Calculated properties

r2SCAN run on orthorhombic InAlBaPo₄ (space group I222, orthorhombic) finished: cell volume V (Z = 2) = 556.4 Å³
MS0 run on rock-salt ZrO (space group Fm-3m) finished: conventional cell volume = 96.06 Å³, number of atoms in the cell = 8